crystal & space group & method & result \\
\hline
W4ReMo3Sn4 & Amm2 & SevenNet-l3i5 (machine-learned potential) & Hill shear modulus 38.21 GPa; E_VRH 104.0 GPa; maximum phonon frequency at Γ (simulation cell) 207.2 cm⁻¹; formation energy referenced to the I4/mmm phases of WMoSn and WReSn 26.34 meV per atom; VRH Poisson's ratio 0.361; polycrystalline longitudinal sound velocity 3.815 km s⁻¹ \\
SrCa5Se6 & C2/m & r²SCAN+rVV10 & shear modulus μ 35.8 GPa; E 87.5 GPa; Poisson's ratio σ 0.22; density ρ 3.97 g cm⁻³; modulus of hydrostatic compression 52.4 GPa; elastic anisotropy index Aᵁ 0.43 \\
K4CrBr6 & C2/c & r²SCAN+U+rVV10 & net magnetization 0.36 μB/atom \\
La6Pd2PtN & P2_1/c & r2SCAN & nearest-neighbour bond length d(La–N) 2.54 Å; nearest-neighbour bond length d(La–Pt) 2.89 Å; nearest-neighbour bond length d(La–Pd) 2.98 Å \\